First-principles data

hybrid DFT (HSE06) predicts that Mg5S3SeTe [Imm2] has a calculated smallest direct gap of 2.831 eV.
r²SCAN+rVV10 gives C7H6N2 [P21] a modulus of rigidity of 7.6 GPa, a Young's modulus (Y) of 19.0 GPa, a Poisson's ratio ν of 0.25, a density of 1.43 g/cm^3, a K of 12.5 GPa and a universal elastic anisotropy index of 1.5.
DFT (r2SCAN) gives scheelite-type LiScF4 a modulus of rigidity of 33.9 GPa, a Young's modulus (Y) of 91.5 GPa, a Poisson's ratio ν of 0.35, a density of 3.42 g/cm^3, a K of 100 GPa and a universal elastic anisotropy index of 1.9.
r²SCAN+rVV10 predicts that fcc Rh(100)/cubic TmAu(110), fit 3 has a work of interfacial separation of 4.14 J/m², a minimum distance across the interface d_min of 2.45 Å and a work function difference (film minus the substrate) of 1.57 eV.